Computed values

* AlB2-type chromium diboride: vdW-DF2 (remark: other calculations of this phase find no net moment) net moment 1.11 μB/formula unit
* monoclinic Na(HF)2F·H2O (C2/m): r2SCAN+rVV10 net moment 0.00 μB/formula unit